Compound; Symmetry; Case; Functional; Remark; Result
MnCO3 (manganese(II) carbonate); P2/c; neutral Mn-site vacancy, 40-site supercell, all Δμ = 0 relative to the elemental phases; DFT (PBEsol); not the ground state; formation enthalpy 1.68 eV
C6H16N2O10Te2V2; P-1; -; r²SCAN+rVV10; -; "second-order elastic constant C45 2.7 GPa; second-order elastic constant C46 1.7 GPa; second-order elastic constant C56 -4.7 GPa"
Ag2BaSiTe4; I222; -; r²SCAN+rVV10; -; "interband ε2 at 3 eV 8.0; interband ε2 at 5 eV 11"
CuRu4Ta3; Pmmm; uniaxially strained by +3% along [001]; DFT (r2SCAN); -; "average DOS within approximately ±0.2 eV of the Fermi level 0.304 states/eV per atom; energy difference ΔE with respect to the unstrained lattice 10.48 meV/atom; σ (uniaxial, tension positive) 7.532 GPa"
InCdNaCl4; P2_1/m; -; r²SCAN+rVV10; -; "number of 4d electrons per cadmium atom in filled states 10; mean energy of the filled cadmium 4d states measured from the valence band edge -7.69 eV; number of 5s electrons per indium atom in filled states 1.9; mean energy of the filled indium 5s states measured from the valence band edge -1.82 eV; number of 5p electrons per indium atom in filled states 0.7; number of 3p electrons per chlorine atom in filled states 5.6"
Li2V18O39; C2/m; -; hybrid DFT (HSE06); -; calculated band gap in one spin channel 3.74 eV
Cr2S2ICl; Pmm2; -; hybrid DFT (HSE06); -; "calculated Eg (direct) 1.43 eV; calculated Eg^SOC 1.29 eV"
NbSe; Cmcm; on the lattice of VSe; SCAN; -; calculated Eg 0.00 eV